First-principles data

| crystal | symmetry | theory | remark | ΔE relative to the WZ phase [meV/atom] |
|---|---|---|---|---|
| GaN | #136 | LDA | doubtful: it includes the strain energy of another functional's geometry | 62.46 |